First-principles data

Q: What does r²SCAN give for Sr$_5$In$_2$Al$_3$Sn (space group P$\bar{6}$m2, #187)?
A: The 4d-projected local density of states at the Fermi level per eV per strontium atom is 0.32, the 5s-projected local density of states at the Fermi level per eV per indium atom is 0.025, the 5p-projected local density of states at the Fermi level per eV per indium atom is 0.46, the 3p-projected local density of states at the Fermi level per eV per aluminum atom is 0.28, the 5s-projected local density of states at the Fermi level per eV per tin atom is 0.012 and the 5p-projected local density of states at the Fermi level per eV per tin atom is 0.47.

Task: estimate the r²SCAN result for LaPt$_2$SbAs (space group P4/nmm, #129).
Answer: 4p-projected local density of states at the Fermi level per eV per arsenic atom 0.19

Task: estimate the r²SCAN result for BaGaSi (space group P6$_3$/mmc, #194).
Answer: 5d-projected local density of states at the Fermi level per eV per barium atom 0.67, 4s-projected local density of states at the Fermi level per eV per gallium atom 0.018, 4p-projected local density of states at the Fermi level per eV per gallium atom 0.29 and 3p-projected local density of states at the Fermi level per eV per silicon atom 0.16

Task: estimate the r²SCAN result for Nb8Al (space group Fmmm).
Answer: 4d-projected local density of states at the Fermi level per eV per niobium atom 0.90 and 3p-projected local density of states at the Fermi level per eV per aluminum atom 0.28

Task: estimate the r²SCAN result for Rh3Zn2Al (space group Cmmm).
Answer: 4d-projected local density of states at the Fermi level per eV per rhodium atom 0.47, 3d-projected local density of states at the Fermi level per eV per zinc atom 0.018 and 3p-projected local density of states at the Fermi level per eV per aluminum atom 0.17

Q: What does r²SCAN give for Zr$_2$Pd$_4$Cu$_3$ (space group C2/m, #12)?
A: The 4d-projected local density of states at the Fermi level per eV per zirconium atom is 0.86, the 4d-projected local density of states at the Fermi level per eV per palladium atom is 0.17 and the 3d-projected local density of states at the Fermi level per eV per copper atom is 0.099.

Q: What does r²SCAN give for Ba$_5$Ca$_4$ (space group I4/mmm, #139)?
A: The 5d-projected local density of states at the Fermi level per eV per barium atom is 1.07 and the 3d-projected local density of states at the Fermi level per eV per calcium atom is 0.55.

Q: What does r²SCAN give for Y$_2$Pd$_5$Ga$_5$ (space group Pmmm, #47)?
A: The 4d-projected local density of states at the Fermi level per eV per yttrium atom is 0.75, the 4d-projected local density of states at the Fermi level per eV per palladium atom is 0.26, the 4s-projected local density of states at the Fermi level per eV per gallium atom is 0.042 and the 4p-projected local density of states at the Fermi level per eV per gallium atom is 0.44.